Computed values

We ran DFT (r2SCAN) on Y3Ni8Cu (R3m) and found that its number of 4d electrons per yttrium atom in filled states is 2.4, its occupied Y 4d band center relative to the Fermi level is -2.62 eV, its number of 3d electrons per nickel atom in filled states is 8.9, its occupied Ni 3d band center relative to the Fermi level is -1.82 eV, its number of 3d electrons per copper atom in filled states is 9.7 and its occupied Cu 3d band center relative to the Fermi level is -2.63 eV.
When TlCaGeCl5 (C2/c) is calculated with r²SCAN+rVV10, the number of 3p electrons per chlorine atom in filled states is 5.5 and the occupied Cl 3p band centre relative to the VBM is -2.36 eV.
We ran r²SCAN+rVV10 on C10H18Cl2N2O4Zn (C2/c) and found that its number of 2p electrons per carbon atom in filled states is 2.7, its occupied C 2p band centre relative to the VBM is -4.38 eV, its number of 2p electrons per oxygen atom in filled states is 4.8, its occupied O 2p band centre relative to the VBM is -2.85 eV, its number of 3p electrons per chlorine atom in filled states is 5.7 and its occupied Cl 3p band centre relative to the VBM is -0.91 eV.
When Rb2AuInI6 (P1) is calculated with r²SCAN+rVV10, the number of 4p electrons per rubidium atom in filled states is 6.0, the occupied Rb 4p band centre relative to the VBM is -10.41 eV, the number of 5d electrons per gold atom in filled states is 9.7, the occupied Au 5d band centre relative to the VBM is -2.24 eV, the number of 5s electrons per indium atom in filled states is 1.1 and the occupied In 5s band centre relative to the VBM is -6.17 eV.
We ran DFT (r2SCAN) on LaPdIn2 (Cmcm) and found that its number of 5d electrons per lanthanum atom in filled states is 2.1, its occupied La 5d band center relative to the Fermi level is -2.26 eV, its number of 4f electrons per lanthanum atom in filled states is 0.2, its occupied La 4f band center relative to the Fermi level is -1.70 eV, its number of 4d electrons per palladium atom in filled states is 9.3 and its occupied Pd 4d band center relative to the Fermi level is -3.22 eV.
When C28H38Br2Cu2N2P2PtS2 (P-1) is calculated with r²SCAN+rVV10, the number of 2p electrons per nitrogen atom in filled states is 3.5, the occupied N 2p band centre relative to the VBM is -4.29 eV, the number of 1s electrons per hydrogen atom in filled states is 0.6, the occupied H 1s band centre relative to the VBM is -6.05 eV, the number of 5d electrons per platinum atom in filled states is 8.7 and the occupied Pt 5d band centre relative to the VBM is -2.90 eV.
When Y8Mg2In (C2/m) is calculated with DFT (r2SCAN), the number of 4d electrons per yttrium atom in filled states is 2.2, the occupied Y 4d band center relative to the Fermi level is -0.97 eV, the number of 5s electrons per indium atom in filled states is 1.2, the occupied In 5s band center relative to the Fermi level is -5.59 eV, the number of 5p electrons per indium atom in filled states is 2.7 and the occupied In 5p band center relative to the Fermi level is -1.64 eV.
When HoMoO4F (P21/c) is calculated with DFT (r2SCAN), the number of 5d electrons per holmium atom in filled states is 1.1, the occupied Ho 5d band centre relative to the VBM is -3.01 eV, the number of 4d electrons per molybdenum atom in filled states is 3.4, the occupied Mo 4d band centre relative to the VBM is -3.67 eV, the number of 2p electrons per oxygen atom in filled states is 4.7 and the occupied O 2p band centre relative to the VBM is -1.94 eV.